Calculated properties

Formula; Symmetry; System; Functional; Remark; Result
TaVMn₂Ir₂Al₂; #115; -; r²SCAN; -; ΔH_f -0.59 eV atom⁻¹
Sc2Co7; C2/m; -; r²SCAN; -; μ_Sc -0.36 μ_B
Ir21B6Sn2; Fm-3m; at 5 GPa; PBEsol; -; electronic DOS in a window of about ±0.4 eV centered on the Fermi energy 0.648 states/eV per atom
CuSiO₃; #51; +3% [010] uniaxial strain, lateral dimensions fixed; PET-OMat-S+D3(BJ) (machine-learned potential); "not the ground state; without LO-TO splitting"; top zone-centre optical mode 955 cm^-1
MnAl₆Si₂ (10-10) surface; #189; 5.9 Å thick film; PBEsol; -; vacuum work function 4.18 eV
Pt3Ge; I4/mcm; -; r²SCAN; -; "Pt 5d orbital occupancy per atom 9.0; occupied Pt 5d band center relative to the Fermi level -3.61 eV; Ge 4s orbital occupancy per atom 1.5; occupied Ge 4s band center relative to the Fermi level -9.71 eV; Ge 4p orbital occupancy per atom 2.6; occupied Ge 4p band center relative to the Fermi level -5.66 eV"
NiAs-type ScTe; #194; temperature: 300 K; r2SCAN+rVV10; -; "frequency ω at which the normalized cumulative κ_L reaches 50% 64 cm^-1; frequency ω at which the normalized cumulative κ_L reaches 90% 112 cm^-1"
BaIn₂O₄; #14; -; r2SCANh; -; ΔH_f -2.15 eV atom⁻¹
TiS₃; #11; hydrogen interstitial (Hᵢ), optimal growth conditions for forming the defect; r2SCAN+rVV10 with HSE06 band edges; -; defect formation energy with E_F halfway between the VBM and CBM 1.36 eV
Ba2RhZrO6; Fm-3m; -; r²SCAN; -; ΔH_f -2.73 eV atom⁻¹
PdCuSn₄; #140; -; r²SCAN; -; N(E_F) 0.36 per eV per atom
K₂CaThSe₄; #10; -; r2SCAN+rVV10; -; "maximum phonon wavenumber 241 cm^-1; highest Γ-point LO phonon wavenumber 241 cm^-1; average phonon frequency 127 cm^-1; Debye temperature Θ_D based on the mean phonon frequency ⟨ω⟩ 244 K; widest phononic band gap 0 cm^-1; ZPVE 23.6 meV atom⁻¹"